At the r²SCAN0 level, Mg2CdO3 (Immm) shows a calculated band-gap energy of 4.57 eV. According to vdW-DF-cx, MoSeTe (R3m) ((0001)-plane biaxial strain: +3%, cell clamped out of plane) has a calculated band-gap energy of 0.51 eV. According to r2SCAN meta-GGA, GdRu3B2 (P6/mmm) has a calculated band-gap energy of 0.00 eV. According to HSE06 hybrid DFT, Tl2Cu3PdF12 (C2) has a calculated band-gap energy of 3.14 eV.